compound & symmetry & theory & unit cell volume (Z = 1) [Å³] \\
\hline
LiCuB$_{2}$Si$_{2}$ & P$\bar{3}$m1 & DFT-PBEsol & 72.13 \\